Calculated properties

monoclinic Ba16Pt3Ag5 in #8 | DFT-r2SCAN | volume of the unit cell (48 atoms): 2377 Å³
tetragonal Ag2CdGeTe4 in #82 | DFT-r2SCAN | unit-cell volume (16 atoms): 516.8 Å³ | volume per atom: 32.30 Å³
Ge4SSe7 in C2 | DFT (LDA) | cell volume V: 595.8 Å³ | number of formula units Z: 2
tetragonal LiCuHgSnTe4 in #82 | DFT-PBEsol | volume of the conventional unit cell: 491.2 Å³ | number of atoms in the cell: 16
tetragonal NiFeSe2 in #115 | rVV10 (remark: not the ground state) | unit-cell volume: 75.38 Å³ | number of formula units Z: 1 | volume per atom: 18.84 Å³
MoIrSi in F-43m | DFT (LDA) | cell volume (12 atoms): 191.7 Å³
Pb2AlTaO6 in P4/mmm | DFT-r2SCAN | unit cell volume (10 atoms): 121.4 Å³
NbSn2S4Se2 in C2/m | rVV10 | unit cell volume (Z = 2): 433.3 Å³
tetragonal Y3Ru2In in #123 | HISS | volume of the unit cell (Z = 1): 130.6 Å³
Al4NAs2Bi in I-4 | DFT (LDA) | conventional cell volume: 320.4 Å³ | number of atoms in the cell: 16
tetragonal Sc3NiCu2 in #123 | DFT-r2SCAN | unit cell volume: 98.87 Å³ | number of atoms in the cell: 6
monoclinic RbI3Cl2 in #11 | r2SCAN+rVV10 | volume of the conventional unit cell: 451.7 Å³ | number of formula units Z: 2
monoclinic Cs6InSb3 in #11 | r2SCAN+rVV10 | unit cell volume (20 atoms): 901.6 Å³
Hf5ZrO6 in P-6 | DFT-r2SCAN | volume of the unit cell: 150.3 Å³ | number of atoms in the cell: 12
zinc-blende beryllium selenide | DFT-PBEsol | unit cell volume (8 atoms): 135.0 Å³
orthorhombic SrBaMgPAs in #36 | DFT-r2SCAN | conventional cell volume (Z = 4): 594.4 Å³ | volume per atom: 29.72 Å³
orthorhombic LiC in #71 | PBEsol+D3(BJ) | unit cell volume: 87.26 Å³ | number of formula units Z: 4
tetragonal NaIrBi in #129 | DFT-r2SCAN | volume of the conventional unit cell (Z = 2): 137.0 Å³
B2 TiRu in Pm-3m | AM05 | volume of the conventional unit cell: 28.12 Å³ | number of atoms in the cell: 2
PtPd2Cd in C2/m | DFT-PBEsol | unit-cell volume: 124.9 Å³ | number of formula units Z: 2
K2CuP4O12 in Cc | DFT-r2SCAN | unit cell volume: 1040 Å³ | number of formula units Z: 4
orthorhombic SnGe3Se3Te in #38 | PET-OMat-S (machine-learned potential) | unit cell volume: 412.0 Å³ | number of formula units Z: 2
rock-salt indium(III) phosphide | DFT-PBEsol | conventional cell volume (8 atoms): 161.9 Å³ | volume per atom: 20.24 Å³
orthorhombic Mg2CdS2Se in #36 | DFT-PBEsol | unit cell volume (24 atoms): 584.0 Å³
Ti5Au2Al in I4/mmm | EAM (force field) | volume of the conventional unit cell (16 atoms): 286.5 Å³ | volume per atom: 17.91 Å³
trigonal ordered HgSe0.75Te0.25 in #156 | PET-MAD-S 1.6 (machine-learned potential) | cell volume V: 249.5 Å³ | number of atoms in the cell: 8 | volume per atom: 31.19 Å³
rhombohedral ordered Mg0.2Hg0.8Se0.2Te0.8 in #160 | DFT-PBEsol | unit-cell volume (hexagonal axes): 989.9 Å³ | number of atoms in the cell: 30 | volume per atom: 33.00 Å³
BaMgPdAl in R3m | DFT-r2SCAN | cell volume V (hexagonal axes): 328.0 Å³ | number of atoms in the cell: 12
triclinic Fe5AsN4 in #1 | r2SCAN+rVV10 | volume of the conventional unit cell: 937.6 Å³ | number of atoms in the cell: 80 | volume per atom: 11.72 Å³
monoclinic VPtSe4 in #10 | PBE+D3(BJ) | conventional cell volume (Z = 1): 120.3 Å³ | volume per atom: 20.04 Å³
tetragonal RuNiAl3 in #107 | DFT-PBE | conventional cell volume (10 atoms): 133.9 Å³
monoclinic CuNi(BO3)F in #7 | r2SCAN+U | cell volume: 269.4 Å³ | number of atoms in the cell: 28